Simulation summary

compound & symmetry & system & method & remark & maximum zone-center phonon frequency (no LO-TO splitting) [cm⁻¹] \\
\hline
Ag3VTe4 & P-43m & - & PET-OMat-S (machine-learned potential) & without LO-TO splitting & 257 \\
B$_{4}$P$_{3}$Sb & No. 156 & uniaxially strained by +1% along [1-100] & PET-OMat-S (machine-learned potential) & without LO-TO splitting & 760 \\